Calculated properties

We ran r²SCAN+rVV10 on Ba3GeS5 in Pnma and found that its formation energy is -1.90 eV/atom.
When HfTi5Mo2Ga4 in C2/m (+2.4% biaxial strain in the (001) plane) is calculated with PET-OMAD-S (machine-learned potential), the volume is 16.1 Å³/atom.
When ZnSnWSe5 in C2 is calculated with r²SCAN+rVV10, the magnetic moment is 0.00 μB/atom.
When RbN3 in P4/mmm is calculated with DFT-LDA, the electron effective mass is 0.68 m_e.
When Sr2Sn4Sb3As in Cm is calculated with HSE06 hybrid DFT, the calculated band gap is 0.24 eV.
When MgY2Cu in P4/mmm is calculated with DFT (PBEsol) (remark: doubtful), the resistivity at 300 K is 44.5 μΩ cm.
When Ca2Ru2SnSi in P4mm is calculated with r2SCAN meta-GGA, the reflectance (450 nm) is 40 %, the reflectance (550 nm) is 45 %, the reflectance (633 nm) is 45 % and the reflectance (650 nm) is 45 %.
We ran r2SCAN meta-GGA on BaAl2GeSi in P3m1 and found that its volume is 24.5 Å³/atom.
We ran r2SCAN meta-GGA on Y10In3Sn3(10-10) surface in P-62m (2 Y termination above 2 Y and InSn) and found that its work function is 2.91 eV.
We ran r2SCAN meta-GGA on La2TiRh4Si3 in P-4m2 and found that its shear modulus is 53.4 GPa, its Young's modulus is 143 GPa, its Poisson ratio is 0.34, its density is 7.62 g/cm³, its hydrostatic bulk modulus is 146 GPa and its universal anisotropy index is 0.15.
When Y2ZnIn3 in Pmm2 is calculated with r2SCAN meta-GGA, the states at the Fermi level per eV per atom of its element (Y 4d) is 0.87, the states at the Fermi level per eV per atom of its element (Zn 3d) is 0.011, the states at the Fermi level per eV per atom of its element (In 5s) is 0.014 and the states at the Fermi level per eV per atom of its element (In 5p) is 0.21.
When InAl2P3 in Cmc2_1 is calculated with r²SCAN+rVV10, the magnetic moment is 0.00 μB/atom.
We ran r2SCAN meta-GGA on ScTaNbO6 in P4_2nm and found that its distance to the next valence band of its spin is 0.00 eV.
We ran r²SCAN+rVV10 on a small hole polaron in GeSi2As3 in C2/m (remark: no self-trapped carrier was found) and found that its trapping energy is 0.00 eV.
When In2Al2PAs3 in P-4m2 is calculated with QSGW, the calculated band gap is 1.89 eV.
When a S_N center in Ti3O3N2 in Cmcm is calculated with HSE06 hybrid DFT (remark: further charges may be stable), the transition level above valence band (+1/0) is 2.72 eV and the transition level below conduction band (+1/0) is 0.01 eV.
When Al2Ru in Pmmm is calculated with HSE06 hybrid DFT, the density of states within about 0.2 eV of the Fermi level is 0.117 states/eV per atom.
We ran r2SCAN meta-GGA on AsCu3 in Pm-3m and found that its calculated band gap is 0.00 eV.
When ScBeB4 in Pbam is calculated with r2SCAN meta-GGA, the electrons per atom (filled shells, Sc 3d) is 1.8, the band centre from the Fermi level (filled shells, Sc 3d) is -3.59 eV, the electrons per atom (filled shells, B 2p) is 2.5 and the band centre from the Fermi level (filled shells, B 2p) is -4.62 eV.
We ran HSE06 hybrid DFT on Pr3ReO7 in Cmcm (remark: 4f moments left out) and found that its sizes of the largest moments within atomic spheres (Re) is 0.91 μB.
When Ca2PtN2 in I4/mmm is calculated with r2SCAN meta-GGA, the largest spin moment within a sphere is 0.51 μB.
We ran vdW-DF2 on hexagonal Ni2P and found that its formation energy is -0.23 eV/atom. Measurements on it find a formation enthalpy of -44 kcal/mol (298 K).
When La2Ni3Ir in R-3m is calculated with r2SCAN meta-GGA, the states at Fermi level with spin-orbit coupling is 0.73 per eV per atom and the cohesive energy with spin-orbit coupling is 5.05 eV/atom.
We ran r2SCAN meta-GGA on HfPd2Bi in P4/mmm and found that its states at the Fermi level per eV per atom of its element (Hf 5d) is 0.55, its states at the Fermi level per eV per atom of its element (Pd 4d) is 0.15, its states at the Fermi level per eV per atom of its element (Bi 6s) is 0.037 and its states at the Fermi level per eV per atom of its element (Bi 6p) is 0.27.
When Ba5O4 in I4/m is calculated with r2SCAN meta-GGA, the bulk modulus is 50 GPa.
We ran r²SCAN+rVV10 shifted to the HSE06 gap on RbNaSn2Br6 in R3 and found that its refractive index at long wavelengths is 2.11, its electronic permittivity is 4.43, its refractive index at 589 nm is 2.33, its birefringence at long wavelengths is 0.018, its birefringence at 589 nm is 0.023 and its onset of direct absorption at 1 per μm is 2.37 eV.
When a H_i center in Bi4In2S9 in P-3c1 (in the growth environment that most promotes this defect) is calculated with r²SCAN+rVV10 with HSE06 band edges, the formation energy with Fermi level in mid gap is 0.82 eV.
We ran r2SCAN meta-GGA on FeRuIrGa in F-43m and found that its mean Bader charge (Fe) is 0.77 e, its mean Bader charge (Ru) is -0.38 e, its mean Bader charge (Ir) is -1.05 e and its mean Bader charge (Ga) is 0.65 e.
When FeAu in P4/mmm is calculated with r2SCAN meta-GGA, the colour CIELAB (L*) is 79, the colour CIELAB (a*) is 10, the colour CIELAB (b*) is 11 and the colour CIELAB (C*) is 14.
When Ta3Li2 in I4/mmm is calculated with optB86b-vdW, the density of states within about 0.2 eV of the Fermi level is 0.745 states/eV per atom.
We ran DD-RSH-CAM on BiCrBr6 in C2 and found that its magnetic moment is 0.38 μB/atom.
When KAsS2 in P-3m1 is calculated with DFT-LDA (remark: without LO-TO splitting), the highest zone-center phonon is 287 cm-1.